Computed values

With r²SCAN, we obtain for LaPdSbO₆ in P312 a modulus of rigidity of 54.9 GPa, an elastic modulus (E) of 146 GPa, a ν of 0.33, a crystal density of 6.19 g cm⁻³, a bulk modulus under hydrostatic loading of 143 GPa and an elastic anisotropy (universal index) of 0.59.
With r2SCAN+U, we obtain for FeGa2VO6 in C2/c a modulus of rigidity of 68.8 GPa, an elastic modulus (E) of 182 GPa, a ν of 0.32, a crystal density of 5.18 g cm⁻³, a bulk modulus under hydrostatic loading of 170 GPa and an elastic anisotropy (universal index) of 0.31.
With r²SCAN, we obtain for AgCu₂O₄ in P1̄ a modulus of rigidity of 24.4 GPa, an elastic modulus (E) of 65.6 GPa, a ν of 0.34, a crystal density of 5.74 g cm⁻³, a bulk modulus under hydrostatic loading of 41.6 GPa and an elastic anisotropy (universal index) of 9.1.
Calculations on Te₂Se in P6₃mc with r2SCAN+rVV10 yield a modulus of rigidity of 14 GPa and an elastic modulus (E) of 36 GPa.
Calculations on huntite-type PrGa₃(BO₃)₄ with r²SCAN yield a modulus of rigidity of 64 GPa and an elastic modulus (E) of 173 GPa.
With r²SCAN, we obtain for CaRhIn₆ in P4/mmm a modulus of rigidity of 22.3 GPa, an elastic modulus (E) of 59.5 GPa, a ν of 0.33, a crystal density of 6.92 g cm⁻³, a bulk modulus under hydrostatic loading of 59.8 GPa and an elastic anisotropy (universal index) of 0.08.
With r²SCAN, we obtain for CoPtZnAl in F-43m a modulus of rigidity of 72.2 GPa, an elastic modulus (E) of 190 GPa, a ν of 0.32, a crystal density of 10.9 g cm⁻³, a bulk modulus under hydrostatic loading of 173 GPa and an elastic anisotropy (universal index) of 1.3.
With r2SCAN+rVV10, we obtain for MgAl₂Se₄ in R3̄m a modulus of rigidity of 20 GPa and an elastic modulus (E) of 51 GPa.
With r2SCAN+U, we obtain for Cr2Mo4O9 in P-3 a modulus of rigidity of 80 GPa and an elastic modulus (E) of 212 GPa.
Calculations on InHf₃F₁₅ in R3̄c with r²SCAN yield a modulus of rigidity of 54.1 GPa, an elastic modulus (E) of 139 GPa, a ν of 0.28, a crystal density of 6.67 g cm⁻³, a bulk modulus under hydrostatic loading of 104 GPa and an elastic anisotropy (universal index) of 3.3.
With r²SCAN, we obtain for orthorhombic perovskite CaCrO₃ a modulus of rigidity of 109 GPa and an elastic modulus (E) of 276 GPa.
Calculations on CuGeAsTe in R3m with r2SCAN+rVV10 yield a modulus of rigidity of 21 GPa and an elastic modulus (E) of 58 GPa.
With r2SCAN+rVV10, we obtain for Cs₂Te₂S in Cc a modulus of rigidity of 8 GPa and an elastic modulus (E) of 20 GPa.
Calculations on CaCu5-type SrCu₅ in P6/mmm with r²SCAN yield a modulus of rigidity of 33.8 GPa, an elastic modulus (E) of 90.3 GPa, a ν of 0.34, a crystal density of 7.16 g cm⁻³, a bulk modulus under hydrostatic loading of 90.7 GPa and an elastic anisotropy (universal index) of 0.22.
Calculations on Sr3Mg2Au4 in C2/m with r²SCAN yield a modulus of rigidity of 17.1 GPa, an elastic modulus (E) of 45.8 GPa, a ν of 0.34, a crystal density of 7.70 g cm⁻³, a bulk modulus under hydrostatic loading of 46.0 GPa and an elastic anisotropy (universal index) of 1.6.
Calculations on La₃Ni₂RhPt₆ in R3̄m with r²SCAN yield a modulus of rigidity of 61.9 GPa, an elastic modulus (E) of 165 GPa, a ν of 0.33, a crystal density of 13.7 g cm⁻³, a bulk modulus under hydrostatic loading of 162 GPa and an elastic anisotropy (universal index) of 0.29.